First-principles data

Task: estimate the r²SCAN+U result for PuSr6O8 (Fm-3m, no. 225).
Answer: electric field gradient Vzz at Sr 5.33 ×10²¹ V/m², ηQ(Sr) 0.64, magnitude of the Sr quadrupole coupling constant 39.3 MHz and frequency of the uppermost Sr NQR line 6.33 MHz

Task: estimate the HSE06 + spin-orbit coupling result for a Zn0.375Cd0.625Se/Zn0.5625Cd0.1875Mg0.25Se heterostructure (substrate: InP(001)).
Answer: conduction-band edge of Zn0.5625Cd0.1875Mg0.25Se above that of Zn0.375Cd0.625Se 0.450 eV, valence-band edge of Zn0.375Cd0.625Se above that of Zn0.5625Cd0.1875Mg0.25Se 0.181 eV, calculated band gap Eg of Zn0.375Cd0.625Se 1.62 eV and calculated band gap Eg of Zn0.5625Cd0.1875Mg0.25Se 2.25 eV

Task: estimate the r²SCAN + spin-orbit coupling result for GaFe14V (Cmmm, no. 65).
Answer: orbital moment of V for c-axis magnetisation -0.026 Bohr magnetons and orbital moment μL of V for spins parallel to the a axis -0.026 Bohr magnetons

Task: estimate the GW (G₀W₀@r²SCAN) result for YNbSe4 (I41/a).
Answer: calculated energy band gap 1.29 eV

Q: What does r²SCAN give for RhPdBaO6 (P312, no. 149)?
A: The maximum spin moment within an atomic sphere is 1.06 Bohr magnetons.

Q: What does HSE06 give for MnMg2O4 (P4122, no. 91)?
A: The calculated energy band gap is 3.97 eV.

Task: estimate the r²SCAN result for Sr2Li2AsP (P-6m2, no. 187).
Answer: hole effective mass mh* in the (001) plane 0.49 mₑ and hole effective mass along c 0.65 mₑ

Task: estimate the r²SCAN result for Hf5Rh6Au (Immm).
Answer: real part of the relative permittivity at 633 nm 3.1 and ε″(633 nm) 15

Task: estimate the r²SCAN+rVV10 result for Co2Se2ICl (Pmm2, no. 25).
Answer: number of 3p electrons per chlorine atom in filled states 5.5 and EF-referenced center of mass of the occupied Cl 3p partial DOS -3.69 eV

Task: estimate the HSE06 result for SrAg3Ga (I4mm) (remark: doubtful: it includes the strain energy of another functional's geometry).
Answer: E_f -0.21 eV/atom

Q: What does r²SCAN+U give for Hf2FeCuO6 (Pca21, no. 29)?
A: The calculated energy band gap is 0.72 eV.

Q: What does r²SCAN give for Sn2Ir2La (P4/nmm, no. 129)?
A: The density of states at the Fermi energy including spin-orbit interaction is 0.54 per eV per atom.